Calculated properties

Formula & Space group & Functional & Thermal pressure at 300 K (a) [MPa/K] & Thermal pressure at 300 K (b) [MPa/K] & Thermal pressure at 300 K (c) [MPa/K] \\
\hline
La3Ta2N6 & I4/mmm, tetragonal & r2SCAN & 4.0 & 4.0 & 4.3 \\
Mn5SiB2 & I4/mcm, tetragonal & r2SCAN & 5.0 & 5.0 & 4.6 \\
ordered AlSb0.5As0.5 & P-4m2, tetragonal & r2SCAN+rVV10 & 0.89 & 0.89 & 0.86 \\
SmIr2Si2 & I4/mmm, tetragonal & r2SCAN & 3.8 & 3.8 & 3.6 \\
CdI2-type PdTe2 & - & r2SCAN+rVV10 & 2.5 & 2.5 & 2.1 \\
inverse perovskite Ba3SiO & - & r2SCAN+rVV10 & 1.1 & 1.6 & 1.9 \\